First-principles data

NiPd3AlSi3 [R3]; r2SCAN meta-GGA; cell volume (hexagonal axes, 24 atoms): 321.6 Å³